First-principles data

DFT (r2SCAN) predicts that fluorite-type ScH₂ (space group No. 225) has a superconducting transition temperature for μ* = 0.10 of 0.27 K and a superconducting transition temperature for μ* = 0.16 of 0.00 K.